Q: What does DFT (r2SCAN) give for Zr5Sn3C (P63/mcm)?
A: The imaginary part of the interband dielectric function at 3 eV is 15 and the imaginary part of the interband dielectric function at 5 eV is 11.

Q: What does DFT (r2SCAN) give for La2Ir3PdSb4 (P-4m2)?
A: The imaginary part of the interband dielectric function at 0.5 eV is 63, the imaginary part of the interband dielectric function at 0.75 eV is 34, the imaginary part of the interband dielectric function at 1 eV is 22, the imaginary part of the interband dielectric function at 1.25 eV is 18, the imaginary part of the interband dielectric function at 1.5 eV is 14 and the imaginary part of the interband dielectric function at 2 eV is 11.

Task: estimate the DFT (r2SCAN) result for SrCa3Au (P21/m).
Answer: imaginary part of the interband dielectric function at 0.5 eV 77, imaginary part of the interband dielectric function at 0.75 eV 44, imaginary part of the interband dielectric function at 1 eV 24, imaginary part of the interband dielectric function at 1.25 eV 16, imaginary part of the interband dielectric function at 1.5 eV 11 and imaginary part of the interband dielectric function at 2 eV 5.5

Q: What does DFT (r2SCAN) give for NiCuAu (Cmcm)?
A: The imaginary part of the interband dielectric function at 3 eV is 9.8 and the imaginary part of the interband dielectric function at 5 eV is 5.1.